DFT results

orthorhombic HfSiY<sub>2</sub> (space group #57) was studied in r²SCAN, where its unit cell volume (Z = 16) equals 1615 Å³.